Calculated properties

AuZr2Y (space group P4mm, tetragonal)
functional: MACE-MPA-0 (machine-learned potential)
unit cell volume: 94.94 Å³
number of formula units Z: 1

TlSe-type InTlSe2
functional: r2SCAN meta-GGA
unit-cell volume (Z = 4): 461.6 Å³
volume per atom: 28.85 Å³